1. MgInH5 [Immm]: HSE cell volume V 170.1 Å³, number of formula units Z 2
2. B2 CoAl [Pm-3m]: r²SCAN cell volume 22.50 Å³, number of formula units Z 1
3. YPt2Zn3 [Immm]: r²SCAN unit cell volume 426.0 Å³, number of atoms in the cell 24
4. AuCu3-type LaPd3: r²SCAN volume of the unit cell (Z = 1) 74.16 Å³
5. PbV2O6 [C2/m]: r²SCAN cell volume 235.1 Å³, number of atoms in the cell 18
6. Sc2Hf3CN4 [I4/mmm]: r²SCAN unit cell volume 233.4 Å³, number of formula units Z 2
7. Bi2Se2Te [C2/m]: r2SCAN+D3(BJ) cell volume (Z = 2) 308.9 Å³
8. Ti5Ge [P-1]: r²SCAN unit-cell volume (48 atoms) 813.6 Å³
9. ScZrN [P-6m2]: PET-MAD-S 1.6 (machine-learned potential) unit cell volume (Z = 2) 94.77 Å³, volume per atom 15.79 Å³
10. TiMo5 [P2/m]: MACE-MPA-0 (machine-learned potential) unit cell volume 94.49 Å³, number of formula units Z 1, volume per atom 15.75 Å³
11. KZn4P3 [R-3m]: r²SCAN conventional cell volume (hexagonal axes, Z = 3) 478.1 Å³
12. Fr2CsAu3Bi2 [R-3m]: r²SCAN conventional cell volume (hexagonal axes) 965.0 Å³, number of formula units Z 3
13. In2ThN2 [P3m1]: r²SCAN volume of the conventional unit cell 103.9 Å³, number of atoms in the cell 5
14. SiH3F3·H2O [P21]: r2SCAN+D3 unit cell volume (20 atoms) 228.0 Å³, volume per atom 11.40 Å³
15. Mn9Cu2Al5 [P4mm]: r²SCAN unit-cell volume 214.1 Å³, number of atoms in the cell 16, volume per atom 13.38 Å³
16. Ga4AlPAs4 [I-4m2]: MACE-MPA-0 (machine-learned potential) unit-cell volume 460.5 Å³, number of formula units Z 2